DFT results

Within r2SCAN, In3Al2P2As3 [Cm] is found to have a conventional cell volume of 499.5 Å³ and a number of formula units Z of 2.

Within PBEsol, GaInN2 [P3m1] is found to have a unit cell volume of 53.69 Å³ and a number of formula units Z of 1.